When Ca6Pd2Al (Immm) is calculated with r²SCAN, the resistivity times mean free path along worst axis is 55.8 ×10⁻¹⁶ Ω m² and the spin polarisation of current is -15 %.
When TbRhIn (P-62m) is calculated with r²SCAN, the resistivity times mean free path along worst axis is 25.5 ×10⁻¹⁶ Ω m².
We ran r²SCAN on Sc6MgNi5 (Cmmm) and found that its resistivity times mean free path along worst axis is 12.0 ×10⁻¹⁶ Ω m².
When La8Ru3Rh (Cm) is calculated with r²SCAN, the resistivity times mean free path along worst axis is 54.3 ×10⁻¹⁶ Ω m².